Ti4ZnN3 (P6_3/mmc)
functional: r2SCAN meta-GGA
SC gap: 0.75 meV
spread in the pairing gap Δ: 150 %
London penetration depth λL: 83 nm
superconducting coherence length: 45 nm
electronic heat capacity coefficient renormalised by electron-phonon coupling: 17 mJ/(K² mol of formula units)
N_↑(EF) + N_↓(EF): 0.53 per eV per atom

LiVO(AsO4) (Pnma)
functional: r2SCAN+U shifted to the HSE06 gap
static index of refraction (electronic only): 1.89
high-frequency dielectric constant: 3.56
RI at 589 nm: 1.93
long-wavelength refractive-index anisotropy: 0.176
589 nm birefringence: 0.193
Abbe coefficient: 33